Computed values

PdTe2O5 (C2/c) was studied in G0W0 with the Bethe-Salpeter equation (from r2SCAN), where its energy of the lowest direct exciton by G0W0 and the Bethe-Salpeter equation equals 1.65 eV.